Computed values

According to GGA-PBE, EuGe2-type BaSi2 has a unit cell volume of 76.61 Å³ and a number of formula units Z of 1.

At the r2SCAN+D4 level, cubic CsLiTeO4 (F-43m, no. 216) shows a unit cell volume (Z = 4) of 610.7 Å³.

At the r2SCAN+rVV10 level, orthorhombic Mg2In2Se5 (Imm2, no. 44) shows a unit cell volume (18 atoms) of 505.3 Å³.

According to r2SCAN+rVV10, Ba2Sb (P21/c) has a unit cell volume (Z = 4) of 578.4 Å³.

At the GGA-PBEsol level, Ge3Si (R-3m) shows a unit cell volume (hexagonal axes) of 528.6 Å³ and a number of atoms in the cell of 24.

According to PET-OMat-S (machine-learned potential), monoclinic Co2Fe3 (C2/m, no. 12) has a unit cell volume (10 atoms) of 114.5 Å³.

At the r²SCAN level, tetragonal Lu5Ta2N5 (I4/mmm, no. 139) shows a unit cell volume of 343.7 Å³, a number of atoms in the cell of 24 and a volume per atom of 14.32 Å³.

At the PET-MAD-S 1.6 (machine-learned potential) level, monoclinic ordered Ga0.75Al0.25P (Cm, no. 8) shows a unit cell volume of 325.6 Å³ and a number of atoms in the cell of 16.